Calculated properties

crystal & symmetry & method & remark & result \\
\hline
tantalum carbide (TaC) & P6$_{3}$/mmc & MACE-MPA-0 (machine-learned potential) & - & cell volume V (Z = 2) 46.50 Å³ \\
Tl$_{2}$GaTi(AsO$_{4}$)$_{3}$ & P2$_{1}$3 & r²SCAN & - & cell volume V 1055 Å³; number of atoms in the cell 76 \\
Sn2Si3Ge3 & Cm & r²SCAN & - & cell volume V (16 atoms) 389.5 Å³ \\
Hf$_{3}$ON$_{3}$ & I-43m & r2SCANh & - & cell volume V (56 atoms) 737.0 Å³; volume per atom 13.16 Å³ \\
Ir$_{3}$Al & I4/mcm & MS-PBEl & - & cell volume V 221.6 Å³; number of atoms in the cell 16 \\
PbGe$_{7}$ & Pmm2 & PBEsol & - & cell volume V (8 atoms) 198.8 Å³ \\
calcium zirconate (CaZrO$_{3}$) & P4mm & PBE & - & cell volume V 72.94 Å³; number of formula units Z 1; volume per atom 14.59 Å³ \\
CaNi$_{3}$ & R-3m & OFR2 & - & cell volume V (hexagonal axes) 195.7 Å³; number of atoms in the cell 12 \\
AuSn$_{3}$Se$_{2}$ & P-3m1 & r2SCAN+rVV10 & - & cell volume V (Z = 1) 148.1 Å³; volume per atom 24.68 Å³ \\
SnGe$_{4}$S$_{2}$Te$_{3}$ & Cm & optB86b-vdW & - & cell volume V 510.2 Å³; number of formula units Z 2; volume per atom 25.51 Å³ \\
ZnAl$_{2}$PbO$_{6}$ & P-6m2 & r²SCAN & - & cell volume V (Z = 1) 115.1 Å³ \\
MgCuP & P4/nmm & r²SCAN & - & cell volume V 89.78 Å³; number of atoms in the cell 6; volume per atom 14.96 Å³ \\
wolframite-type manganese molybdate & - & PBE & not the ground state & cell volume V (Z = 2) 137.4 Å³; volume per atom 11.45 Å³ \\
Ba$_{2}$Fe$_{2}$SiO$_{7}$ & Cmm2 & r2SCAN+U & - & cell volume V 758.4 Å³; number of formula units Z 4 \\
15R-zinc sulfide & R3m & Stillinger-Weber (force field) & - & cell volume V (hexagonal axes, Z = 15) 592.5 Å³; volume per atom 19.75 Å³ \\
RbAuO$_{2}$ & Cmcm & r²SCAN & - & cell volume V (Z = 4) 346.6 Å³ \\
CsHgZn$_{3}$As$_{3}$ & Pmm2 & PET-MAD-S 1.6 (machine-learned potential) & - & cell volume V 197.5 Å³; number of atoms in the cell 8 \\
Sc4PAsSb2 & Imma & PET-OMat-S (machine-learned potential) & - & cell volume V (32 atoms) 722.0 Å³ \\
Mo$_{2}$RuCu & Fm-3m & BEEF-vdW & - & cell volume V 235.6 Å³; number of atoms in the cell 16; volume per atom 14.73 Å³ \\
FrNiH & Cmcm & PBEsol & - & cell volume V (Z = 4) 274.0 Å³; volume per atom 22.84 Å³ \\
Tl$_{2}$Hg$_{3}$Te$_{4}$ & C2/c & r2SCAN+rVV10 & - & cell volume V 1159 Å³; number of atoms in the cell 36; volume per atom 32.19 Å³ \\
InGa4As4Sb & Cm & r²SCAN & - & cell volume V (20 atoms) 500.7 Å³; volume per atom 25.03 Å³ \\
CsNC & Amm2 & PBEsol+D3(BJ) & - & cell volume V 139.7 Å³; number of formula units Z 2 \\
LuAlSe$_{3}$ & P2$_{1}$/m & r2SCAN+rVV10 & - & cell volume V 272.2 Å³; number of formula units Z 2 \\
In3GaAs4 & Pmm2 & r2SCAN+rVV10 & - & cell volume V 213.5 Å³; number of atoms in the cell 8 \\
CrMn$_{2}$Fe$_{2}$B$_{5}$ & Cmcm & PBE & - & cell volume V 330.0 Å³; number of atoms in the cell 40 \\
WNbO$_{4}$ & P-42$_{1}$m & PBEsol & - & cell volume V (Z = 2) 136.5 Å³ \\
defect chalcopyrite cadmium gallium telluride & - & CHGNet 0.3.0 (machine-learned potential) & - & cell volume V (Z = 2) 477.7 Å³ \\
In$_{2}$AlGaB$_{2}$P$_{6}$ & P1 & HSE06 & - & cell volume V 222.2 Å³; number of formula units Z 1; volume per atom 18.51 Å³ \\
Na$_{2}$Pd$_{2}$PtS$_{4}$ & Immm & r2SCAN+rVV10 & - & cell volume V 328.0 Å³; number of formula units Z 2 \\
Hg$_{2}$STe & I-42d & LDA & - & cell volume V 462.9 Å³; number of formula units Z 4; volume per atom 28.93 Å³ \\
BaSr$_{3}$Mg$_{2}$Sb$_{4}$ & Cm & MACE-MPA-0 (machine-learned potential) & - & cell volume V (20 atoms) 710.8 Å³; volume per atom 35.54 Å³ \\